DFT results

Hf4Ta4Se3S (I4mm) by r2SCAN+D3(BJ) => conventional cell volume 461.8 Å³, number of atoms in the cell 24
BiCrF6 (R-3) by r2SCAN+U => volume of the unit cell (hexagonal axes) 270.7 Å³, number of formula units Z 3
K2ZrMoO6 (P4/mmm) by GGA-PBEsol => volume of the conventional unit cell (10 atoms) 131.6 Å³, volume per atom 13.16 Å³
Ba6AlPbSb (P-6) by GGA-PBEsol => volume of the conventional unit cell 372.2 Å³, number of atoms in the cell 9
HfZrSi2 (P21/m) by MACE-MPA-0 (machine-learned potential) => cell volume (8 atoms) 138.5 Å³
GdSc2UO6 (Pmc21) by r2SCAN+U => cell volume V (20 atoms) 256.2 Å³
InGa2B2Sb5 (R3m) by GGA-PBEsol => conventional cell volume (hexagonal axes, 30 atoms) 755.3 Å³
Pb2AlUS6 (P21/c) by r²SCAN => volume of the unit cell 459.6 Å³, number of formula units Z 2
HfZr3O8 (I-42m) by PET-OMat-S (machine-learned potential) => unit cell volume 275.5 Å³, number of formula units Z 2, volume per atom 11.48 Å³
Si (Ia-3) by GFN1-xTB (tight binding) => conventional cell volume 322.8 Å³, number of atoms in the cell 16, volume per atom 20.17 Å³
cubic La2O3 by rVV10 => unit cell volume 1504 Å³, number of atoms in the cell 80
Ag2MnPbTe4 (I-42m) by GGA-PBEsol => unit cell volume 510.2 Å³, number of formula units Z 2